First-principles data

Crystal  Method  Remark  Schottky barrier height for electrons [eV]  Schottky barrier height for holes [eV]
SiGe(110) covered by VCoSi  r²SCAN with HSE06 band edges  this method failed its lab check  0.63  0.40